DFT results

- K2WOCl5 (space group I4mm): r²SCAN density 3.298 g/cm³, mean distance to the nearest neighbour 2.481 Å, lattice constant a 6.899 Å, lattice constant c 9.633 Å, mean distance from the K site to its 12 nearest neighbours 3.441 Å
- Li4Bi3 (space group Immm, orthorhombic): r²SCAN width of the clear window above the lowest plasmon 0.00 eV, width of the hyperbolic range of photon energy 1.55 eV, chroma C* 2, lightness L* 78, redness a* 0.00, yellowness b* -2